First-principles data

Q: What does PET-OMAD-S (machine-learned potential) give for Mg<sub>2</sub>CdHgSe<sub>4</sub> (space group Cm)?
A: The unit cell volume is 436.6 Å³, the number of formula units Z is 2 and the volume per atom is 27.29 Å³.